monoclinic LiSi6As3 (Cc, #9) by DFT-r2SCAN -> total spin moment 0.00 μB/formula unit
monoclinic BaBiSb (P21/m, #11) by vdW-DF-cx -> net moment 0.00 μB/formula unit
tetragonal LuTaN (P4/nmm, #129) by DFT-r2SCAN -> total spin moment 0.00 μB/formula unit
tetragonal YGa2Al2 (I4/mmm, #139) by DFT-r2SCAN -> net magnetic moment 0.00 μB/formula unit
tetragonal MnNi9Ga2 (P4/mmm, #123) by DFT-r2SCAN -> magnetic moment per formula unit 7.3 μB
rhombohedral UIrO6 (R-3, #148) by r2SCAN+U -> magnetic moment 0.00 μB/formula unit
PrMnSi (P4/nmm) by HISS (remark: other calculations of this phase find no net moment) -> net moment per formula unit 6.77 μB
tetragonal Ta2O5 (I41/amd, #141) by r2SCAN+U+rVV10 -> total magnetic moment 0.00 μB per formula unit
orthorhombic Cr2VO3Cl3 (Pmmn, #59) by DFT-PBE -> total spin moment per formula unit 0.00 μB
trigonal VInSbF6 (P3, #143) by SCAN+rVV10 -> total magnetic moment 3.00 μB per formula unit
trigonal CuFeOTe (P3m1, #156) by revPBE (remark: not the ground state) -> net magnetic moment 4.05 μB per formula unit
rhombohedral CaGaAl3ON4 (R3m, #160) by DFT-r2SCAN -> total spin moment 0.00 μB/formula unit
cubic Mg3MnO4 (Pm-3m, #221) by DFT-HSE06 -> total spin moment 0.00 μB per formula unit
tetragonal Pd4Ni4Pt (I4/mmm, #139) by DFT-PBEsol -> total magnetic moment 4.63 μB/formula unit
monoclinic NaEuTi2O6 (Cm, #8) by DFT-r2SCAN -> total spin moment 0.00 μB/formula unit
hexagonal BaSi2 (P6/mmm, #191) by r2SCAN+rVV10 -> total magnetic moment 0.00 μB/formula unit
hexagonal MoVS4 (P-6m2, #187) by DFT (LDA) -> total spin moment 0.41 μB/formula unit
Mn2SiO4 (I-42m) by DFT (LDA) (remark: not the ground state) -> net moment per formula unit 10.00 μB
trigonal SrCa2P2 (P-3m1, #164) by LAK -> net magnetic moment 0.00 μB per formula unit
hexagonal TaCrAlC (P-6m2, #187) by DFT (LDA) -> net moment 0.23 μB/formula unit
tetragonal Rb3IrO6 (P4/mnc, #128) by DFT-r2SCAN -> total spin moment 0.00 μB/formula unit
monoclinic Cs3Ni2O5 (Cm, #8) by r2SCAN+U (remark: the magnetic order is undecided) -> total magnetic moment per formula unit 1.0 μ_B
orthorhombic TaRu2 (Pnma, #62) by DFT-r2SCAN -> total spin moment 0.00 μB per formula unit
tetragonal BaSr2O2(O2) (I4/mmm, #139) by DFT-HSE06 -> total spin moment per formula unit 0.00 μB